Calculated properties

BaGaSi (Pmmm) by DFT-PBEsol → conventional cell volume 154.8 Å³, number of atoms in the cell 6, volume per atom 25.79 Å³
CuRh2 (I4/mmm) by DFT-PBEsol → conventional cell volume 77.60 Å³, number of atoms in the cell 6, volume per atom 12.93 Å³
Ir2CoAl (Fm-3m) by DFT-r2SCAN → conventional cell volume (16 atoms) 210.9 Å³, volume per atom 13.18 Å³
cubic MgPd2Ga (Fm-3m, #225) by LAK → conventional cell volume (16 atoms) 251.2 Å³
Lu (P63/mmc) by DFT-PBEsol → conventional cell volume 55.19 Å³, number of atoms in the cell 2, volume per atom 27.60 Å³
In2TeSe (Cm) by PET-OMat-S+D3(BJ) (machine-learned potential) → conventional cell volume (24 atoms) 775.5 Å³
cubic In7SnO12 (Pa-3, #205) by DFT-r2SCAN → conventional cell volume (Z = 4) 1060 Å³, volume per atom 13.25 Å³
Co2Te3O8 (C2/c) by PBE+U → conventional cell volume 788.8 Å³, number of atoms in the cell 52, volume per atom 15.17 Å³
cubic NaBrO3 (P213, #198) by PBE+D3 → conventional cell volume (20 atoms) 301.6 Å³
rhombohedral Ga6AlAsSb6 (R3m, #160) by DFT-PBEsol → conventional cell volume (hexagonal axes) 1169 Å³, number of atoms in the cell 42
cubic KAg3ZrS4 (P-43m, #215) by LAK → conventional cell volume (9 atoms) 259.7 Å³
rhombohedral K4Ce3PmS8 (R-3m, #166) by r2SCAN+rVV10 → conventional cell volume (hexagonal axes, 48 atoms) 1331 Å³
orthorhombic VPF (Cmmm, #65) by PW91 (remark: not the ground state) → conventional cell volume 179.6 Å³, number of formula units Z 4
orthorhombic SiC3 (Imm2, #44) by GFN1-xTB (tight binding) → conventional cell volume (16 atoms) 133.7 Å³
NaCdPSe4 (I-4) by r2SCAN+rVV10 → conventional cell volume (14 atoms) 415.9 Å³
cubic Ag (Fm-3m, #225) by DFT-PBE → conventional cell volume (4 atoms) 71.39 Å³, volume per atom 17.85 Å³
YS2 (C2/m) by DFT-r2SCAN → conventional cell volume (12 atoms) 275.8 Å³
cubic CaNi3Pt4O12 (Im-3, #204) by PBE+U → conventional cell volume 440.8 Å³, number of formula units Z 2
rhombohedral AgBiSbTe4 (R3m, #160) by r2SCAN+D4 → conventional cell volume (hexagonal axes, 21 atoms) 644.9 Å³
orthorhombic KBC7 (Pmmm, #47) by DFT-r2SCAN → conventional cell volume 236.5 Å³, number of atoms in the cell 18
trigonal ZrO2 (P-3m1, #164) by HSE06+D3 → conventional cell volume 40.68 Å³, number of atoms in the cell 3
tetragonal NiRu8 (I4/mmm, #139) by PET-OMat-S (machine-learned potential) → conventional cell volume 243.5 Å³, number of formula units Z 2
CoMoSi4 (Cmme) by MACE-MPA-0 (machine-learned potential) → conventional cell volume (Z = 4) 304.9 Å³
monoclinic Cu2HgSnSeS3 (Cm, #8) by optB86b-vdW → conventional cell volume 357.0 Å³, number of formula units Z 2